W2V2S5Te3 in #156, on the lattice of W2Mo2S5Te3; PBEsol+DMFT; highest long-lived on-site d-electron moment in the paramagnetic (PM) phase 0.675 μB; largest instantaneous d-electron local moment 1.928 μB; quasiparticle mass renormalisation 1.602
CrMnAl2 in #123; PBEsol+DMFT; highest long-lived on-site d-electron moment in the paramagnetic (PM) phase 2.338 μB; largest instantaneous d-electron local moment 2.815 μB
Mn3Pt in #221; PBEsol+DMFT; highest long-lived on-site d-electron moment in the paramagnetic (PM) phase 1.377 μB; largest instantaneous d-electron local moment 2.456 μB; quasiparticle mass renormalisation 3.015
Ta2Co in #140, tantalum-site cadmium, 1 in 16; PBEsol+DMFT; highest long-lived on-site d-electron moment in the paramagnetic (PM) phase 0.107 μB; largest instantaneous d-electron local moment 1.438 μB